DFT results

Ag2CuPTe4 (space group I-4) | HSE06+SOC | thermoelectric power of the undoped crystal at 300 K: 183 μV/K | thermoelectric power of the undoped crystal at 600 K: 52 μV/K | thermoelectric power of the undoped crystal at 900 K: 50 μV/K
BaSr2AsN (space group P4/mmm) | r2SCAN+SOC (remark: The undoped crystal's own electrons and holes change the coefficient by 10 μV/K or more up to 10¹⁹ per cm³ at 300 K, up to 10²⁰ at 600 K and up to 10²⁰ at 900 K, and the second set's often at heavier doping and lower temperature too. Those values, of which some even have their sign reversed, hang on the gap, and on giving electrons and holes the same relaxation time. r2SCAN usually makes a gap too narrow. HSE06 gives these bands a gap of 0.50 eV) | thermoelectric power of the undoped crystal at 300 K: -70 μV/K | thermoelectric power of the undoped crystal at 600 K: -54 μV/K | thermoelectric power of the undoped crystal at 900 K: -39 μV/K
Sb2SeS2 (space group Pnma) | r2SCAN+SOC (remark: The undoped crystal's own electrons and holes change the coefficient by 10 μV/K or more up to 10¹⁸ per cm³ at 600 K and up to 10¹⁹ at 900 K, and the second set's often at heavier doping and lower temperature too. Those values, of which some even have their sign reversed, hang on the gap, and on giving electrons and holes the same relaxation time. r2SCAN usually makes a gap too narrow. HSE06 gives these bands a gap of 0.73 eV) | intrinsic c-axis thermopower at 300 K: 442 μV/K | intrinsic c-axis thermopower at 600 K: 200 μV/K | intrinsic c-axis thermopower at 900 K: 90 μV/K
BaZnSi (space group P63/mmc) | r2SCAN+SOC (remark: The undoped crystal's own electrons and holes change the coefficient by 10 μV/K or more up to 10²¹ per cm³ at 300 K, up to 10²¹ at 600 K and up to 10²¹ at 900 K, and the second set's often at heavier doping and lower temperature too. Those values, of which some even have their sign reversed, hang on the overlap, and on giving electrons and holes the same relaxation time. r2SCAN can close a real gap. HSE06 gives these bands no gap) | thermoelectric power of the undoped crystal at 300 K: -2 μV/K | thermoelectric power of the undoped crystal at 600 K: -2 μV/K | thermoelectric power of the undoped crystal at 900 K: 2 μV/K